Calculations on AuPtHf (space group I4mm, tetragonal) with DFT-r2SCAN yield a quadrupole asymmetry parameter for hafnium of 0.00. With DFT-r2SCAN, we obtain for ordered SrIn0.5Al0.5 (space group P4/mmm, tetragonal) a quadrupole asymmetry parameter for aluminum of 0.00, an unsigned quadrupole coupling constant (QCC) of Al of 0.731 MHz and a position of the highest-frequency peak in the aluminum NQR spectrum of 0.219 MHz.